formula & symmetry & method & result \\
\hline
La2GaAl7 & P4mm, No. 99 & r2SCAN & volume of the conventional unit cell 209.5 Å³; number of formula units Z 1; volume per atom 20.95 Å³ \\
Zr3Ti2Si3 & Fmm2, No. 42 & r2SCAN & unit cell volume 1141 Å³; number of formula units Z 8 \\